Simulation summary

PBEsol+DMFT predicts that tetragonal Cr4W (I4/m) has an electronic heat capacity coefficient γ of 9.345 mJ/(mol K²).